Task: estimate the GGA-PBE result for the chromium iron arsenide CrFeAs (space group P-62m).
Answer: total spin moment 0.00 μB/formula unit

Task: estimate the r²SCAN result for the manganese titanium oxide MnTiO4 (space group I41md).
Answer: total spin moment 0.00 μB/formula unit